{"compound": "Ba₂SrUO₆", "space_group": "P2₁/c, No. 14", "system": "holes", "method": "r2SCAN+SOC", "absolute Seebeck coefficient S(T = 900 K) at doping level N = 1e+18 cm⁻³ [uV/K]": 836, "absolute Seebeck coefficient S(T = 900 K) at doping level N = 1e+19 cm⁻³ [uV/K]": 638, "absolute Seebeck coefficient S(T = 900 K) at doping level N = 1e+20 cm⁻³ [uV/K]": 439, "absolute Seebeck coefficient S(T = 900 K) at doping level N = 1e+21 cm⁻³ [uV/K]": 241}
{"compound": "Pb₃Mg₃(TeO₆)(PO₄)₂", "space_group": "P321, No. 150", "system": "holes", "method": "HSE06+SOC", "absolute Seebeck coefficient S(T = 900 K) at doping level N = 1e+18 cm⁻³ [uV/K]": 767, "absolute Seebeck coefficient S(T = 900 K) at doping level N = 1e+19 cm⁻³ [uV/K]": 569, "absolute Seebeck coefficient S(T = 900 K) at doping level N = 1e+20 cm⁻³ [uV/K]": 371, "absolute Seebeck coefficient S(T = 900 K) at doping level N = 1e+21 cm⁻³ [uV/K]": 178}
{"compound": "AgCuCdSiTe4", "space_group": "I-4", "system": "electrons", "method": "HSE06+SOC", "absolute Seebeck coefficient S(T = 900 K) at doping level N = 1e+18 cm⁻³ [uV/K]": -504, "absolute Seebeck coefficient S(T = 900 K) at doping level N = 1e+19 cm⁻³ [uV/K]": -319, "absolute Seebeck coefficient S(T = 900 K) at doping level N = 1e+20 cm⁻³ [uV/K]": -162}
{"compound": "cubic perovskite rubidium lead fluoride", "system": "holes", "method": "r2SCAN+SOC", "absolute Seebeck coefficient S(T = 900 K) at doping level N = 1e+18 cm⁻³ [uV/K]": 504, "absolute Seebeck coefficient S(T = 900 K) at doping level N = 1e+19 cm⁻³ [uV/K]": 308, "absolute Seebeck coefficient S(T = 900 K) at doping level N = 1e+20 cm⁻³ [uV/K]": 136}
{"compound": "K₂CuAs", "space_group": "Cmcm, No. 63", "system": "holes", "method": "HSE06+SOC", "absolute Seebeck coefficient S(T = 900 K) at doping level N = 1e+18 cm⁻³ [uV/K]": 783, "absolute Seebeck coefficient S(T = 900 K) at doping level N = 1e+19 cm⁻³ [uV/K]": 585, "absolute Seebeck coefficient S(T = 900 K) at doping level N = 1e+20 cm⁻³ [uV/K]": 388, "absolute Seebeck coefficient S(T = 900 K) at doping level N = 1e+21 cm⁻³ [uV/K]": 201}
{"compound": "La₄PdO₇", "space_group": "C2/m, No. 12", "system": "holes", "method": "HSE06+SOC", "absolute Seebeck coefficient S(T = 900 K) at doping level N = 1e+18 cm⁻³ [uV/K]": 784, "absolute Seebeck coefficient S(T = 900 K) at doping level N = 1e+19 cm⁻³ [uV/K]": 586, "absolute Seebeck coefficient S(T = 900 K) at doping level N = 1e+20 cm⁻³ [uV/K]": 388, "absolute Seebeck coefficient S(T = 900 K) at doping level N = 1e+21 cm⁻³ [uV/K]": 192}
{"compound": "CrO3", "space_group": "Ama2", "system": "holes", "method": "HSE06+SOC", "absolute Seebeck coefficient S(T = 900 K) at doping level N = 1e+18 cm⁻³ [uV/K]": 839, "absolute Seebeck coefficient S(T = 900 K) at doping level N = 1e+19 cm⁻³ [uV/K]": 641, "absolute Seebeck coefficient S(T = 900 K) at doping level N = 1e+20 cm⁻³ [uV/K]": 443, "absolute Seebeck coefficient S(T = 900 K) at doping level N = 1e+21 cm⁻³ [uV/K]": 246}
{"compound": "KTlCl4", "space_group": "I41/a", "system": "electrons", "method": "HSE06+SOC", "absolute Seebeck coefficient S(T = 900 K) at doping level N = 1e+18 cm⁻³ [uV/K]": -600, "absolute Seebeck coefficient S(T = 900 K) at doping level N = 1e+19 cm⁻³ [uV/K]": -403, "absolute Seebeck coefficient S(T = 900 K) at doping level N = 1e+20 cm⁻³ [uV/K]": -216, "absolute Seebeck coefficient S(T = 900 K) at doping level N = 1e+21 cm⁻³ [uV/K]": -78}
{"compound": "NaNdS₂", "space_group": "R3̄m, No. 166", "system": "electrons", "method": "r2SCAN+SOC", "absolute Seebeck coefficient S(T = 900 K) at doping level N = 1e+18 cm⁻³ [uV/K]": -678, "absolute Seebeck coefficient S(T = 900 K) at doping level N = 1e+19 cm⁻³ [uV/K]": -480, "absolute Seebeck coefficient S(T = 900 K) at doping level N = 1e+20 cm⁻³ [uV/K]": -285, "absolute Seebeck coefficient S(T = 900 K) at doping level N = 1e+21 cm⁻³ [uV/K]": -118}
{"compound": "BiBO3", "space_group": "P21/c", "system": "holes", "method": "HSE06+SOC", "absolute Seebeck coefficient S(T = 900 K) at doping level N = 1e+18 cm⁻³ [uV/K]": 672, "absolute Seebeck coefficient S(T = 900 K) at doping level N = 1e+19 cm⁻³ [uV/K]": 474, "absolute Seebeck coefficient S(T = 900 K) at doping level N = 1e+20 cm⁻³ [uV/K]": 281, "absolute Seebeck coefficient S(T = 900 K) at doping level N = 1e+21 cm⁻³ [uV/K]": 120}
{"compound": "orthorhombic silver indium selenide", "system": "electrons", "method": "r2SCAN+SOC", "remark": "The undoped crystal's own electrons and holes change the coefficient by 10 μV/K or more up to 10¹⁸ per cm³ at 900 K, and the second set's often at heavier doping and lower temperature too. Those values hang on the gap, and on giving electrons and holes the same relaxation time. r2SCAN usually makes a gap too narrow. HSE06 gives these bands a gap of 0.99 eV", "absolute Seebeck coefficient S(T = 900 K) at doping level N = 1e+18 cm⁻³ [uV/K]": -249, "absolute Seebeck coefficient S(T = 900 K) at doping level N = 1e+19 cm⁻³ [uV/K]": -155}
{"compound": "TiSnS₃", "space_group": "Pnma, No. 62", "system": "electrons", "method": "r2SCAN+SOC", "remark": "The undoped crystal's own electrons and holes change the coefficient by 10 μV/K or more up to 10¹⁹ per cm³ at 600 K and up to 10²⁰ at 900 K, and the second set's often at heavier doping and lower temperature too. Those values, of which some even have their sign reversed, hang on the gap, and on giving electrons and holes the same relaxation time. r2SCAN usually makes a gap too narrow. HSE06 gives these bands a gap of 0.82 eV", "absolute Seebeck coefficient S(T = 900 K) at doping level N = 1e+18 cm⁻³ [uV/K]": 44, "absolute Seebeck coefficient S(T = 900 K) at doping level N = 1e+19 cm⁻³ [uV/K]": -9, "absolute Seebeck coefficient S(T = 900 K) at doping level N = 1e+20 cm⁻³ [uV/K]": -273, "absolute Seebeck coefficient S(T = 900 K) at doping level N = 1e+21 cm⁻³ [uV/K]": -170}
{"compound": "PbZr₃O₇", "space_group": "P2₁/m, No. 11", "system": "holes", "method": "r2SCAN+SOC", "absolute Seebeck coefficient S(T = 900 K) at doping level N = 1e+18 cm⁻³ [uV/K]": 744, "absolute Seebeck coefficient S(T = 900 K) at doping level N = 1e+19 cm⁻³ [uV/K]": 545, "absolute Seebeck coefficient S(T = 900 K) at doping level N = 1e+20 cm⁻³ [uV/K]": 347, "absolute Seebeck coefficient S(T = 900 K) at doping level N = 1e+21 cm⁻³ [uV/K]": 147}
{"compound": "Na2CdCl4", "space_group": "Pbam", "system": "electrons", "method": "r2SCAN+SOC", "absolute Seebeck coefficient S(T = 900 K) at doping level N = 1e+18 cm⁻³ [uV/K]": -532, "absolute Seebeck coefficient S(T = 900 K) at doping level N = 1e+19 cm⁻³ [uV/K]": -336, "absolute Seebeck coefficient S(T = 900 K) at doping level N = 1e+20 cm⁻³ [uV/K]": -155}
{"compound": "TlAlF₄ (thallium tetrafluoroaluminate)", "space_group": "I4/mcm, No. 140", "system": "electrons", "method": "r2SCAN+SOC", "absolute Seebeck coefficient S(T = 900 K) at doping level N = 1e+18 cm⁻³ [uV/K]": -702, "absolute Seebeck coefficient S(T = 900 K) at doping level N = 1e+19 cm⁻³ [uV/K]": -504, "absolute Seebeck coefficient S(T = 900 K) at doping level N = 1e+20 cm⁻³ [uV/K]": -309, "absolute Seebeck coefficient S(T = 900 K) at doping level N = 1e+21 cm⁻³ [uV/K]": -133}
{"compound": "Rb₂Hg₂PdBr₈", "space_group": "C2/m, No. 12", "system": "electrons", "method": "r2SCAN+SOC", "absolute Seebeck coefficient S(T = 900 K) at doping level N = 1e+18 cm⁻³ [uV/K]": -723, "absolute Seebeck coefficient S(T = 900 K) at doping level N = 1e+19 cm⁻³ [uV/K]": -525, "absolute Seebeck coefficient S(T = 900 K) at doping level N = 1e+20 cm⁻³ [uV/K]": -325, "absolute Seebeck coefficient S(T = 900 K) at doping level N = 1e+21 cm⁻³ [uV/K]": -116}